First-principles data

| Formula | Symmetry | Case | Method | Remark | Result |
|---|---|---|---|---|---|
| CH₄ | I4̄3m | external pressure of 1 GPa | r²SCAN+D4 | doubtful: the pseudopotential, basis or grid may have caused an error | mean atomic volume 8 Å3/atom |
| Ag₂CdSiSe₃S | Cm | hole-type charge carriers | HSE06 with spin–orbit coupling | - | thermopower S with 1e+18 carriers/cm³ at 900 K 710 μV/K; thermopower S with 1e+19 carriers/cm³ at 900 K 512 μV/K; thermopower S with 1e+20 carriers/cm³ at 900 K 318 μV/K; thermopower S with 1e+21 carriers/cm³ at 900 K 144 μV/K |